Simulation summary

[r²SCAN] NaCaLuH6 (space group P-6): cell volume V = 97.01 Å³, number of formula units Z = 1, volume per atom = 10.78 Å³